Formula	Space group	Functional	Remark	Result
Y<sub>27</sub>SiB<sub>53</sub>	P-6m2, #187	r2SCAN	-	cell volume V 993.1 Å³; number of formula units Z 1
Sr2FeRuO6	C2/m	PBE+U	-	cell volume V (Z = 2) 248.0 Å³
Li<sub>4</sub>RhCuSn<sub>2</sub>	P-4m2, #115	r2SCAN	-	cell volume V 122.6 Å³; number of atoms in the cell 8; volume per atom 15.32 Å³
InGaB<sub>3</sub>As<sub>5</sub>	Cm, #8	PBEsol	-	cell volume V (Z = 2) 351.1 Å³
ScWGe2	I4/mmm	r2SCAN	-	cell volume V 131.8 Å³; number of atoms in the cell 8
Hf<sub>6</sub>Ge	P2<sub>1</sub>/c, #14	r2SCAN	-	cell volume V (56 atoms) 1183 Å³
3R-WS<sub>2</sub>	-	SevenNet-l3i5+D3(BJ) (machine-learned potential)	-	cell volume V (hexagonal axes) 155.9 Å³; number of formula units Z 3
monoclinic WO3	P21/c	PBEsol	-	cell volume V (32 atoms) 438.3 Å³
W<sub>2</sub>Mo<sub>3</sub>S<sub>2</sub>Se<sub>8</sub>	Cm, #8	r²SCAN+D3(BJ)-ATM	-	cell volume V (30 atoms) 609.6 Å³
LaTiAs<sub>2</sub>	R-3m, #166	r2SCAN	-	cell volume V (hexagonal axes, 12 atoms) 271.5 Å³
Mo9Si	C2/m	r2SCAN	-	cell volume V (Z = 2) 305.6 Å³
Ca2AgInO4	P4/mmm	PBE	-	cell volume V (8 atoms) 139.8 Å³
SrCdS<sub>2</sub>O<sub>8</sub>	R-3, #148	PBEsol	-	cell volume V (hexagonal axes, Z = 3) 448.7 Å³
YPt<sub>2</sub>GaGe	P4/nmm, #129	SevenNet-l3i5 (machine-learned potential)	doubtful: it relaxed to a cell whose proportions differ from the given one's by over 8%	cell volume V 186.2 Å³; number of formula units Z 2
W<sub>2</sub>TcAlSi<sub>5</sub>	P4/nmm, #129	r2SCAN	-	cell volume V 241.6 Å³; number of atoms in the cell 18
Y3SiC	Pm-3m	BEEF-vdW	-	cell volume V 110.0 Å³; number of formula units Z 1